First-principles data

With r²SCAN+rVV10 with HSE06 band edges, we obtain for R-3m RbNdO2(10-14) on F-43m GaN(110) (remark: 4f levels left out) a valence band offset (RbNdO2 relative to GaN) of -0.455 eV and a conduction band offset (RbNdO2 relative to GaN) of 1.33 eV. Calculations on the tetragonal NbO2(100)/cubic Na3OCl(110) interface with r²SCAN+rVV10 with HSE06 band edges yield a valence band offset (NbO2 relative to Na3OCl) of 1.62 eV and a conduction band offset (NbO2 relative to Na3OCl) of -0.52 eV. With r²SCAN+rVV10 with HSE06 band edges, we obtain for P63mc GaN(11-20) on R-3 ZnSnF6(01-12) a valence band offset (GaN relative to ZnSnF6) of 2.53 eV and a conduction band offset (GaN relative to ZnSnF6) of -0.594 eV. Calculations on the tetragonal ZrO2(001)/cubic BaSe(100) interface with r²SCAN+rVV10 with HSE06 band edges yield a valence band offset (ZrO2 relative to BaSe) of -3.24 eV and a conduction band offset (ZrO2 relative to BaSe) of -0.213 eV. Calculations on the cubic MgO(100)/rhombohedral CdCN2(11-20) interface with r²SCAN+rVV10 with HSE06 band edges yield a valence band offset (MgO relative to CdCN2) of -1.09 eV and a conduction band offset (MgO relative to CdCN2) of 2.01 eV. With r²SCAN+rVV10 with HSE06 band edges, we obtain for P63mc GaN(11-20) on R-3m CaCN2(01-12) a valence band offset (GaN relative to CaCN2) of -0.216 eV and a conduction band offset (GaN relative to CaCN2) of -1.87 eV. Calculations on the cubic AlP(110)/rhombohedral RbIO3(11-20) interface with r²SCAN+rVV10 with HSE06 band edges yield a valence band offset (AlP relative to RbIO3) of 1.67 eV and a conduction band offset (AlP relative to RbIO3) of 0.34 eV. Calculations on F-43m CdSe(110) on P-4m2 AlInAs2(112) [zincblende (110)], fit 2 with r²SCAN+rVV10 with HSE06 band edges (remark: not checked against measurements) yield a valence band offset (CdSe relative to AlInAs2) of -0.79 eV and a conduction band offset (CdSe relative to AlInAs2) of -0.80 eV.